{"compound": "La2OTe2", "space_group": "Ibam", "system": "at T = 600 K", "method": "r²SCAN+rVV10", "lattice thermal conductivity [W m-1 K-1]": 1.2, "lattice thermal conductivity without isotope scattering [W m-1 K-1]": 1.2, "κ_lat (grain size 100 nm) [W m-1 K-1]": 1.0, "lattice thermal diffusivity [mm²/s]": 0.84, "CV [MJ/(m³ K)]": 1.46, "heat-capacity-weighted anharmonic phonon linewidth as a percentage of frequency": 5.7}
{"compound": "CoMnP2O7", "space_group": "P1", "system": "at T = 300 K", "method": "r²SCAN+U", "lattice thermal conductivity [W m-1 K-1]": 1.9, "lattice thermal conductivity without isotope scattering [W m-1 K-1]": 1.9, "κ_lat (grain size 100 nm) [W m-1 K-1]": 1.7, "lattice thermal diffusivity [mm²/s]": 0.75, "CV [MJ/(m³ K)]": 2.48}